Cs5AgSi3Te9 (P213) by r²SCAN+rVV10 => magnetic moment 0.00 μB per formula unit
Ag8Zn15Al8SnO32 (I-4) by r²SCANh => total spin moment 0.00 μB/formula unit
Rb2CuTi2F12 (P-1) by r²SCAN+U => magnetic moment 0.00 μB per formula unit
ZnIn2SnO6 (Ibca) by DFT (r2SCAN) => total spin moment per formula unit 0.00 μB
CsCuF3 (Cmcm) by DFT (r2SCAN) (remark: the magnetic order is undecided) => magnetic moment per formula unit 1.0 μB
FeAu3C6N6 (P-31m) by DFT-PBEsol => net moment 0.30 μB/formula unit
TlY3N2 (P63/mmc) by DFT (r2SCAN) => total magnetic moment 0.00 μB per formula unit
Ba2RuNbO6 (P4/mmm) by DFT-PBE (remark: another spin order may be lower) => magnetic moment per formula unit 1.09 μB
α-UO3 (P-3m1) by r²SCAN+U => net magnetic moment per formula unit 0.00 μB
Ba2NiWO6 (Fm-3m) by r²SCAN+U => magnetic moment 0.00 μB per formula unit
Nd3Ni13B2 (P6/mmm) by DFT (r2SCAN) (remark: in its own antiferromagnetic order; 4f moments left out) => total magnetic moment 0.00 μB per formula unit
Ti2CoP2 (P63/mmc) by DFT-PBE => total magnetic moment 0.38 μB per formula unit